Computed values

DFT (r2SCAN) gives SrCaTi2Ge2O10 (P21) a number of electrons in occupied 2p states per O atom of 5.0 and a VBM-referenced center of mass of the occupied O 2p partial DOS of -2.14 eV.
DFT (r2SCAN) gives TiVMo4 (P4/mmm, No. 123) a number of electrons in occupied 3d states per Ti atom of 2.8, a Ti 3d-band center vs. EF (occupied states) of -1.51 eV, a number of electrons in occupied 3d states per V atom of 3.8, a V 3d-band center vs. EF (occupied states) of -1.74 eV, a number of electrons in occupied 4d states per Mo atom of 5.3 and a Mo 4d-band center vs. EF (occupied states) of -2.25 eV.
r2SCAN+U predicts that NiTeO4 (Imma, No. 74) has a number of electrons in occupied 3d states per Ni atom of 8.2, a VBM-referenced center of mass of the occupied Ni 3d partial DOS of -2.68 eV, a number of electrons in occupied 5s states per Te atom of 0.8, a VBM-referenced center of mass of the occupied Te 5s partial DOS of -10.24 eV, a number of electrons in occupied 5p states per Te atom of 1.3 and a VBM-referenced center of mass of the occupied Te 5p partial DOS of -6.16 eV.
DFT (r2SCAN) predicts that TiCr3Al2C2 (P3m1) has a number of electrons in occupied 2p states per C atom of 3.2 and a C 2p-band center vs. EF (occupied states) of -4.64 eV.